DFT results

With r2SCAN with HSE06 band edges, we obtain for F on O's site in Y4Ti3GeO14 in R-3m (site 18h at 0.14 0.86 0.69) (remark: further charges may be stable) a (+/0) defect level above the top of the valence band of 3.77 eV and a (+/0) defect level below the bottom of the conduction band of 0.72 eV.
With DD-RSH-CAM, we obtain for Mg on Cu's site in KBi2CuS4 in Cmc21 a (+/0) defect level above the top of the valence band of 1.63 eV and a (+/0) defect level below the bottom of the conduction band of 0.00 eV.